We ran PET-OMAD-S (machine-learned potential) on HfW2TiO8 (Cmm2) and found that its unit-cell volume is 271.7 Å³, its number of formula units Z is 2 and its volume per atom is 11.32 Å³.